First-principles data

At the r2SCAN+U level, Ag3NiNbO5 (P2/c, No. 13) (remark: the magnetic order is undecided) shows a net magnetic moment per formula unit of 0.00 μB.
According to r2SCAN+rVV10, BaSrI4 (P21/m) has a net moment of 0.00 μB/formula unit.
At the rev-vdW-DF2 level, NiN6H12O4 (C2/m, No. 12) shows a magnetic moment of 2.00 μB/formula unit.
According to r2SCAN+rVV10, GeAsSe (C2/m, No. 12) has a total spin moment of 0.00 μB per formula unit.
At the DFT-r2SCAN level, HfTi2C2Sb2 (R-3m, No. 166) shows a net magnetic moment of 0.00 μB per formula unit.
At the DFT-r2SCAN level, Ni3As5 (Cmc21) shows a total spin moment of 0.00 μB per formula unit.
At the DFT-r2SCAN level, IrOs2O6 (Pbcn, No. 60) shows a total magnetic moment of 0.00 μB/formula unit.
According to DFT-r2SCAN, NaSbO2 (P2_1, No. 4) has a net moment of 0.00 μB per formula unit.